- delta-Pd2Al3: DFT (LDA) cell volume 76.98 Å³, number of formula units Z 1